DFT-PBEsol predicts that MnRhTe (F-43m) has a unit cell dimension a of 6.060 Å, a mass per unit volume of 8.520 g cm⁻³ and a mean nearest-neighbor separation of 2.624 Å.
DFT-r2SCAN predicts that Ti4W (I4/m) has a unit cell dimension a of 7.234 Å, a lattice parameter c of 3.233 Å, a mass per unit volume of 7.369 g cm⁻³ and a mean nearest-neighbor separation of 2.677 Å.
BLYP gives Li2Pt3B (P4_332) a unit cell dimension a of 6.942 Å. As measured, it has a = 6.755 Å (filled β-Mn type).
DFT-r2SCAN predicts that Ni substituting for Ti in CaTi2O4 (Cmcm) (1 in 12) has a unit cell dimension a of 3.082 Å, a b of 9.706 Å, a lattice parameter c of 10.01 Å, an average nearest-neighbor distance at the 6-coordinate dopant site of 2.084 Å and a relative change in volume per atom of 0.116 %.